Calculated properties

* Pt5Se4 (space group P21/c): RPBE volume of the unit cell (Z = 2) 353.2 Å³
* Ga7Bi24AsO48 (space group No. 8): r²SCANh volume of the unit cell (Z = 2) 2506 Å³
* SnCd3S4 (space group No. 221): PET-OMAD-S (machine-learned potential) volume of the unit cell (8 atoms) 163.9 Å³, volume per atom 20.48 Å³
* Al3CoMn2 (space group No. 123): r2SCAN meta-GGA volume of the unit cell (6 atoms) 78.00 Å³
* Ga2MgGe (space group No. 123): PET-OMat-S (machine-learned potential) (remark: doubtful: it relaxed to a cell whose proportions differ from the given one's by over 8%) volume of the unit cell (4 atoms) 76.05 Å³
* Sr4BaN2S2 (space group No. 12): MACE-MPA-0 (machine-learned potential) volume of the unit cell 483.6 Å³, number of atoms in the cell 18
* Ni4GeSi3 (space group No. 6): DFT (PBE) volume of the unit cell (8 atoms) 100.8 Å³, volume per atom 12.60 Å³
* Al2ZnSe3Te (space group No. 1): r2SCAN meta-GGA volume of the unit cell 181.5 Å³, number of formula units Z 1
* δ-Al3Ni2 (space group No. 164): EAM (force field) volume of the unit cell (Z = 1) 78.66 Å³, volume per atom 15.73 Å³
* Sc4P3N (space group No. 221): PET-OMat-S (machine-learned potential) volume of the unit cell 137.3 Å³, number of atoms in the cell 8
* CsKAg2F6 (space group I422): r2SCAN meta-GGA volume of the unit cell 334.9 Å³, number of formula units Z 2
* ZnMgLa (space group No. 189): r2SCAN meta-GGA volume of the unit cell (9 atoms) 227.2 Å³, volume per atom 25.24 Å³
* Ge3Si7 (space group No. 44): r2SCAN meta-GGA volume of the unit cell (20 atoms) 417.2 Å³
* LaYTa2O8 (space group P2): SevenNet-0 (machine-learned potential) volume of the unit cell (12 atoms) 161.3 Å³, volume per atom 13.44 Å³
* WO2F2 (space group Pmc21): r²SCAN+D4 volume of the unit cell 193.5 Å³, number of formula units Z 2, volume per atom 19.35 Å³
* Ta3K2I6Cl3 (space group No. 12): rev-vdW-DF2 volume of the unit cell 1861 Å³, number of atoms in the cell 56
* GaCd3Pt10Y2 (space group No. 38): PET-OMat-S (machine-learned potential) volume of the unit cell (Z = 2) 554.8 Å³
* SrBa2Cs2O4 (space group No. 156): r²SCAN+rVV10 volume of the unit cell 209.2 Å³, number of formula units Z 1
* Sr2AgPdNi8 (space group P-6m2): r2SCAN meta-GGA volume of the unit cell (12 atoms) 185.2 Å³
* gallium orthovanadate (space group No. 63): r2SCAN meta-GGA volume of the unit cell (24 atoms) 274.9 Å³
* 1T-palladium ditelluride: HSE06 hybrid DFT volume of the unit cell (Z = 1) 73.17 Å³
* KRbO6 (space group No. 12): MACE-MPA-0 (machine-learned potential) (remark: doubtful: it relaxed to a cell whose proportions differ from the given one's by over 8%) volume of the unit cell 302.3 Å³, number of formula units Z 2
* CuPtPdMg (space group No. 216): r2SCAN meta-GGA volume of the unit cell 227.8 Å³, number of formula units Z 4
* Ni2SrSi2N (space group No. 69): DFT (PBEsol) volume of the unit cell 342.2 Å³, number of atoms in the cell 24
* zirconium(II) bromide (space group No. 225): PET-MAD-S 1.6 (machine-learned potential) volume of the unit cell 299.7 Å³, number of formula units Z 4
* fcc calcium metal: PBE+D3(BJ) volume of the unit cell 160.7 Å³, number of atoms in the cell 4
* AuCd2InS4 (space group I-42m): DFT (PBEsol) volume of the unit cell 386.1 Å³, number of formula units Z 2
* PbTaO3 (space group Pm-3m): SCAN volume of the unit cell (5 atoms) 65.77 Å³, volume per atom 13.15 Å³
* MoWTa2P4 (space group No. 156): r2SCAN meta-GGA volume of the unit cell (8 atoms) 120.9 Å³
* K2Pt2Sn (space group Immm): r²SCAN+rVV10 volume of the unit cell (10 atoms) 261.3 Å³, volume per atom 26.13 Å³
* BiAsTeSe2 (space group R3m): HSE06+D3 volume of the unit cell (hexagonal axes) 385.5 Å³, number of atoms in the cell 15, volume per atom 25.70 Å³
* NiCoLa2 (space group No. 160): r²SCAN+rVV10 volume of the unit cell (hexagonal axes, 12 atoms) 306.4 Å³